r2SCAN+rVV10 with HSE06 band edges gives Sn on Sb's site in rhombohedral Sb2Te3 in R-3m (in the growth that favours it most) a formation energy with Fermi level at valence band top (charge 0) of -0.01 eV and a formation energy with Fermi level at valence band top (charge -1) of -0.01 eV. r2SCAN with HSE06 band edges predicts that a Ge-on-Sn substitution (Ge_Sn) in Ba3 Sn2 in No. 96 (at the chemical potential limit most favorable to the defect) has a formation energy with Fermi level at valence band top (charge 0) of 0.25 eV. r2SCAN with HSE06 band edges predicts that a Sn-on-In substitution (Sn_In) in In6 O12 Te1 in No. 148 (at the chemical potential limit most favorable to the defect) has a formation energy with Fermi level at valence band top (charge +1) of -2.41 eV and a formation energy with Fermi level at valence band top (charge 0) of 0.45 eV. r2SCAN+rVV10 with HSE06 band edges gives a N-on-S substitution (N_S) in Hf2 S6 Ti1 in No. 12 (most favourable growth environment for this defect, position 4i, (x, y, z) = (0.03, 0, 0.29)) a formation energy with Fermi level at valence band top (charge 0) of 1.80 eV and a formation energy with Fermi level at valence band top (charge -1) of 1.80 eV. r2SCAN with HSE06 band edges gives Cu vacancy in wurtzite-stannite Cu2HgGeS4 in Pmn21 (in the growth that favours it most) a formation energy with Fermi level at valence band top (charge 0) of 0.80 eV and a formation energy with Fermi level at valence band top (charge -1) of 0.85 eV. r2SCAN with HSE06 band edges predicts that interstitial Cu in Be2PN3 in Cmc21 (in the growth that favours it most) has a formation energy with Fermi level at valence band top (charge +1) of 3.13 eV. r2SCAN+rVV10 with HSE06 band edges gives a La-on-Sr antisite (La_Sr) in La1 Sb1 Sr1 Te1 in No. 160 (at the chemical potential limit most favorable to the defect) a formation energy with Fermi level at valence band top (charge +1) of -0.92 eV and a formation energy with Fermi level at valence band top (charge 0) of -0.02 eV. r2SCAN+rVV10 with HSE06 band edges predicts that a Te monovacancy (V_Te) in Rb2 Sc1 Te4 Y1 in No. 10 (Wyckoff position 2n (0.28, 0.5, 0.31), chemical-potential limit that minimizes the defect formation energy) (remark: further charges may be stable) has a formation energy with Fermi level at valence band top (charge +2) of -1.07 eV and a formation energy with Fermi level at valence band top (charge +1) of -0.08 eV. r2SCAN with HSE06 band edges gives an Al-on-Zn substitution (Al_Zn) in Cd1 Mg6 O8 Zn1 in No. 123 (at the chemical potential limit most favorable to the defect) (remark: further charges may be stable) a formation energy with Fermi level at valence band top (charge +1) of -1.33 eV and a formation energy with Fermi level at valence band top (charge 0) of 1.61 eV. r2SCAN with HSE06 band edges predicts that P on As's site in FeAs2 in Pnnm (in the growth that favours it most) has a formation energy with Fermi level at valence band top (charge +2) of -0.05 eV, a formation energy with Fermi level at valence band top (charge +1) of -0.35 eV, a formation energy with Fermi level at valence band top (charge 0) of 0.20 eV and a formation energy with Fermi level at valence band top (charge -1) of 1.08 eV. r2SCAN with HSE06 band edges gives a Sb-on-Ge substitution (Sb_Ge) in Ge1 Si3 in No. 115 (at the chemical potential limit most favorable to the defect) (remark: further charges may be stable) a formation energy with Fermi level at valence band top (charge +1) of 0.21 eV and a formation energy with Fermi level at valence band top (charge 0) of 1.11 eV. r2SCAN with HSE06 band edges predicts that N on O's site in orthorhombic Ba2SiO4 in Pnma (site 4c at 0.49 0.25 0.58, in the growth that favours it most) has a formation energy with Fermi level at valence band top (charge 0) of 1.77 eV and a formation energy with Fermi level at valence band top (charge -1) of 4.49 eV. r2SCAN+rVV10 with HSE06 band edges gives Mg on Cu's site in Cu2CdGeTeSe3 in Cm (in the growth that favours it most) (remark: further charges may be stable) a formation energy with Fermi level at valence band top (charge +1) of 0.22 eV and a formation energy with Fermi level at valence band top (charge 0) of 1.01 eV. r2SCAN with HSE06 band edges gives a N-on-Se substitution (N_Se) in chalcopyrite CuBSe2 in No. 122 (at the chemical potential limit most favorable to the defect) a formation energy with Fermi level at valence band top (charge 0) of 3.19 eV and a formation energy with Fermi level at valence band top (charge -1) of 3.25 eV. r2SCAN with HSE06 band edges predicts that a Bi-on-O antisite (Bi_O) in Bi1 O3 Y3 in No. 12 (most favourable growth environment for this defect, position 4i, (x, y, z) = (0.06, 0, 0.19)) (remark: further charges may be stable) has a formation energy with Fermi level at valence band top (charge 0) of 2.61 eV and a formation energy with Fermi level at valence band top (charge -1) of 2.62 eV. r2SCAN with HSE06 band edges gives interstitial Be in MgBe2S3 in Cc (in the growth that favours it most) a formation energy with Fermi level at valence band top (charge +2) of -2.58 eV, a formation energy with Fermi level at valence band top (charge 0) of 4.06 eV, a formation energy with Fermi level at valence band top (charge -1) of 7.77 eV and a formation energy with Fermi level at valence band top (charge -2) of 11.86 eV. r2SCAN with HSE06 band edges gives a N-on-Se substitution (N_Se) in Cu1 In1 Se3 Zr1 in No. 63 (Wyckoff position 8f (0, 0.37, 0.05), at the chemical potential limit most favorable to the defect) a formation energy with Fermi level at valence band top (charge 0) of 1.65 eV and a formation energy with Fermi level at valence band top (charge -1) of 1.65 eV. r2SCAN with HSE06 band edges gives an Au-on-Ba antisite (Au_Ba) in Au2 Ba1 O4 in No. 88 (μ_i fixed by the host's decomposition phases) (remark: further charges may be stable) a formation energy with Fermi level at valence band top (charge 0) of 3.81 eV and a formation energy with Fermi level at valence band top (charge -1) of 5.38 eV. r2SCAN+rVV10 with HSE06 band edges predicts that a Se self-interstitial (Se_i) in Ge1 Sc2 Se4 in No. 227 (at the chemical potential limit most favorable to the defect) (remark: further charges may be stable) has a formation energy with Fermi level at valence band top (charge 0) of 1.13 eV and a formation energy with Fermi level at valence band top (charge -2) of 2.18 eV. r2SCAN with HSE06 band edges gives a Ca self-interstitial (Ca_i) in CaFe2O4-type CaCo2O4 (at the chemical potential limit most favorable to the defect) (remark: further charges may be stable) a formation energy with Fermi level at valence band top (charge +2) of 4.58 eV and a formation energy with Fermi level at valence band top (charge +1) of 6.19 eV. r2SCAN with HSE06 band edges gives a Ba monovacancy (V_Ba) in Ba1 Pd2 S4 in No. 11 (at the chemical potential limit most favorable to the defect) (remark: further charges may be stable) a formation energy with Fermi level at valence band top (charge -2) of 3.29 eV. r2SCAN+rVV10 with HSE06 band edges predicts that a Ga monovacancy (V_Ga) in Ca1 Ga2 Se4 in No. 97 (at the chemical potential limit most favorable to the defect) has a formation energy with Fermi level at valence band top (charge +2) of 1.15 eV, a formation energy with Fermi level at valence band top (charge +1) of 1.53 eV, a formation energy with Fermi level at valence band top (charge -1) of 3.18 eV, a formation energy with Fermi level at valence band top (charge -2) of 4.14 eV and a formation energy with Fermi level at valence band top (charge -3) of 5.83 eV. r2SCAN with HSE06 band edges predicts that a Cl-on-O antisite (Cl_O) in Cl1 Dy1 Mo1 O4 in No. 12 (Wyckoff position 8j (0.2, 0.31, 0.15), chemical potential limit giving the lowest defect formation energy) has a formation energy with Fermi level at valence band top (charge +1) of -0.87 eV and a formation energy with Fermi level at valence band top (charge 0) of 1.54 eV. r2SCAN+rVV10 with HSE06 band edges gives a Tl-on-Cu antisite (Tl_Cu) in Cu1 Se3 Th1 Tl1 in No. 63 (at the chemical potential limit most favorable to the defect) (remark: further charges may be stable) a formation energy with Fermi level at valence band top (charge -4) of 10.02 eV.